With r2SCAN+rVV10, we obtain for amorphous SiSrON (34.5 at.% Si, 6.6 at.% Sr, 25.3 at.% O and 33.6 at.% N) (remark: a learned potential made the glass) a ρ of 3.162 g cm⁻³, a Young's modulus of 140.815 GPa, a mean coordination of the cations of 4.468, an average bond length of 1.953 Å and a formation energy of -1.896 eV/atom.
Calculations on GaCo35ScY11B24 [Cm, monoclinic] with r2SCAN meta-GGA yield a mass density of 7.31 g cm⁻³, an E_coh of 5.48 eV/atom and a DOS at the Fermi level of 0.23 per eV per atom.
Calculations on AuNi2 [Fd-3m, cubic] with r2SCAN meta-GGA yield a real part of the dielectric constant at a wavelength of 633 nm of -8.6 and an imaginary part of the dielectric function at 633 nm of 18.
With DFT (PBEsol), we obtain for Co4Pd3Pt3Ni2 [P1] a mean Pt–neighbor distance (12 nearest neighbors) of 2.650 Å.
With r2SCAN+U, we obtain for Sn2Fe6Ca3O16 [Pm, monoclinic] a modulus of rigidity of 77.3 GPa, a Young's modulus of 199 GPa, a Poisson ratio (ν) of 0.29, a mass density of 5.10 g cm⁻³, a B of 154 GPa and a universal anisotropic index of 0.26.
Calculations on TaKSiS5 [P-1, triclinic] with r2SCAN meta-GGA yield an energy above the convex hull of 0.0 meV/atom, an E_coh of 4.66 eV/atom, a mass density of 3.46 g cm⁻³ and a spin-orbit-corrected formation energy per atom of -1.130 eV/atom.
Calculations on Cu2BiPrO2Se2 [P4mm, tetragonal] with r2SCAN meta-GGA yield a Pr 5d orbital occupancy per atom of 1.4, an occupied Pr 5d band center relative to the valence band maximum of -4.21 eV, a Bi 6s orbital occupancy per atom of 1.8, an occupied Bi 6s band center relative to the valence band maximum of -10.08 eV, a Bi 6p orbital occupancy per atom of 1.5 and an occupied Bi 6p band center relative to the valence band maximum of -5.08 eV.
Calculations on an Al atom occupying a Zn lattice site (AlZn) in In2ZnTeSe3 [P1, triclinic] with r2SCAN+rVV10 with HSE06 band edges yield a charge-state transition level (+/0) referenced to the VBM of 1.64 eV and a charge-state transition level (+/0) under the CBM of 0.02 eV.
Calculations on Nb2Ba4O9 [P-3m1, trigonal] with r2SCAN meta-GGA yield a conduction-band effective mass parallel to the ab plane of 0.86 m_e and an electron mass parallel to the c-axis of 0.85 m_e.
Calculations on NpLa3Ba2N6 [C2/m, monoclinic] with r2SCAN meta-GGA yield an average Bader volume of Ba of 24.7 Å^3, an average Bader volume of La of 22.0 Å^3, an average Bader volume of Np of 16.0 Å^3 and an average Bader volume of N of 16.2 Å^3.
With r2SCAN + spin-orbit coupling, we obtain for Mn2CrGe [Fm-3m] a Mn orbital moment for magnetization along the a axis of 0.007 Bohr magnetons and a Cr orbital moment for magnetization along the a axis of -0.015 Bohr magnetons.
Calculations on AgNaF6 [R-3, rhombohedral] with r2SCAN meta-GGA yield an energy above the convex hull of 0.0 meV/atom, an E_coh of 2.59 eV/atom and a mass density of 3.67 g cm⁻³.
With r2SCAN meta-GGA, we obtain for V5Sb4 [I4/m, tetragonal] a total magnetic moment per atom of 0.6 Bohr magnetons per atom.
With HSE06 hybrid DFT, we obtain for MnSrAsF [P4/nmm, tetragonal] a calculated energy band gap of 1.9 eV.
With r2SCAN meta-GGA, we obtain for AuAg2Y3 [P4/mmm, tetragonal] a Bader partial charge averaged over Y sites of 1.64 e, a Bader partial charge averaged over Ag sites of -1.54 e and a Bader partial charge averaged over Au sites of -1.85 e.
With PET-OMAD-S (machine-learned potential), we obtain for Sn6SiC [P3m1] a VRH shear modulus G of 14.91 GPa, a Young's modulus E in the Hill approximation of 40.88 GPa, a second-order elastic constant C11 of 71.26 GPa, a second-order elastic constant C12 of 38.21 GPa, a second-order elastic constant C13 of 39.00 GPa and a second-order elastic constant C33 of 106.5 GPa.
Calculations on MnMgTe2 [P-4m2, tetragonal] (calculated at 300 K) with r2SCAN+rVV10 yield a κL along a of 10 W/m·K, a lattice thermal conductivity along [010] of 10 W/m·K and a κph ∥ c of 11 W/m·K.
Calculations on CaFe2HP3O12 [P21/c, monoclinic] with r2SCAN+U yield a mean atomic volume of 11 A^3/atom.
With r2SCAN+rVV10 shifted to the HSE06 gap, we obtain for LaRbS2 [R-3m, rhombohedral] a refractive index in the long-wavelength limit of 2.12, an ion-clamped dielectric constant of 4.48, a n at 589 nm of 2.21, a birefringence Δn at long wavelengths of 0.104, a 589 nm birefringence of 0.127 and an Abbe's number of 15.
Calculations on GaCa3As3 [Pnma, orthorhombic] with r2SCAN meta-GGA yield a Ga 4s orbital occupancy per atom of 1.1, an occupied Ga 4s band center relative to the valence band maximum of -7.29 eV, a Ga 4p orbital occupancy per atom of 2.1, an As 4s orbital occupancy per atom of 1.7, an occupied As 4s band center relative to the valence band maximum of -10.24 eV and an As 4p orbital occupancy per atom of 4.5.
Calculations on ZnAgAu6Ba2 [C2/m, monoclinic] with r2SCAN meta-GGA yield a formation energy of -0.5 eV/atom.
Calculations on Bi2SnIn8 [Immm, orthorhombic] with r2SCAN meta-GGA yield a volume-normalised absorption cross-section of a small spherical particle in water over 400–700 nm of 6.7 μm²/μm³ and a volume-normalised absorption cross-section of a small spherical particle in water over 700–1350 nm of 1.7 μm²/μm³.
Calculations on KTlInF7 [Amm2] with vdW-DF2 (remark: doubtful: it includes the strain energy of another functional's geometry) yield a ΔH_mix relative to KTl2F7 (Cmmm) and KIn2F7 (Cmmm) of 5.217 meV/atom.
Calculations on RbLiO2 [P63/mmc] with DFT-LDA (remark: without LO-TO splitting) yield a highest Γ-point phonon frequency of 917 cm-1.